At the r²SCAN+rVV10 level, InS (P6_3/mmc) (at T = 300 K) shows a frequency at which the normalised accumulated lattice thermal conductivity for 100 nm crystallites reaches 50% of 61 cm-1 and a frequency at which the normalised accumulated lattice thermal conductivity for 100 nm crystallites reaches 90% of 99 cm-1.